Calculated properties

Ru3Co5 [Pmm2]; r2SCAN (remark: another spin order may be lower); magnetic moment per formula unit: 8.81 μB
NiCo2Pt [P3m1]; HSE12s (remark: another spin order may be lower); magnetic moment per formula unit: 4.73 μB